DFT results

Formula & Space group & Case & Method & Remark & Electronic heat capacity coefficient γ [mJ/(mol K²)] & measured \\
\hline
HfFeBC & P4/nmm & (001) biaxial strain, ε$_{∥}$ = +4.5%, ε$_{⊥}$ = 0 & PBEsol+DMFT & not the ground state & 17.788 & - \\
Nb$_{2}$Ta$_{2}$CN$_{3}$ & P3m1 & - & PBEsol+DMFT & - & 10.288 & - \\
Ti$_{6}$CO$_{2}$ & Pnnm & - & PBEsol+DMFT & - & 21.267 & - \\
Sc$_{3}$Co$_{2}$Ga & P4/mmm & - & PBEsol+DMFT & - & 17.490 & - \\
hexagonal Co$_{3}$N & - & (10-10) in-plane biaxial strain of +1.6% & PBEsol+DMFT & - & 42.72 & - \\
L12 TaRh$_{3}$ & Pm-3m & -3.6% [110] uniaxial strain & PBEsol+DMFT & - & 5.240 & - \\
MoIr$_{2}$Al & P4/mmm & - & PBEsol+DMFT & - & 2.784 & - \\
Nb$_{10}$SnPb & C2/m & -2.25% [100] uniaxial strain & PBEsol+DMFT & - & 27.64 & - \\
ZrRuN & P4/nmm & - & PBEsol+DMFT & - & 6.387 & - \\
A15 Fe & Pm-3n & - & PBEsol+DMFT & - & 39.98 & Fe (Im-3m): Sommerfeld coefficient 5.02 mJ/(mol K²) (low-temperature linear term, rough value) \\
Mo3Rh & Pm-3n & - & PBEsol+DMFT & - & 12.892 & - \\
TaNb$_{3}$Fe$_{4}$Co$_{4}$Ga$_{4}$ & P-43m & - & PBEsol+DMFT & - & 98.35 & - \\
Cr$_{6}$CoRh & P-4m2 & - & PBEsol+DMFT & - & 46.904 & - \\
Ta$_{2}$Zr$_{2}$VN$_{5}$ & P-6m2 & - & PBEsol+DMFT & - & 10.92 & - \\
Ca$_{2}$Co$_{2}$N$_{3}$ & C2/m & - & PBEsol+DMFT & - & 21.945 & - \\
V & Im-3m & (111) in-plane biaxial strain of -2% & PBEsol+DMFT & - & 5.586 & unstrained V (Im-3m): Sommerfeld coefficient 8.87 mJ/(mol K²) \\
TaNi$_{5}$ & Cmmm & - & PBEsol+DMFT & - & 13.512 & - \\
Pt$_{2}$Ni$_{3}$Si$_{2}$ & C2/m & - & PBEsol+DMFT & - & 8.652 & - \\
CrMoCN & P-3m1 & - & PBEsol+DMFT & - & 4.252 & - \\
VCr$_{4}$Al & - & thin (101)-oriented layer, roughly 8 Å in thickness, outermost Cr sites occupied by W & PBEsol+DMFT & - & 15.234 & - \\
Pd$_{4}$Sn & Fdd2 & - & PBEsol+DMFT & - & 4.705 & - \\
epsilon-TiO & - & - & PBEsol+DMFT & - & 0.528 & - \\
LaCoSb$_{2}$ & P4/nmm & (101) surface, film thickness 4.0 Å & PBEsol+DMFT & - & 13.668 & - \\
TiSi & Cmmm & - & PBEsol+DMFT & - & 2.892 & - \\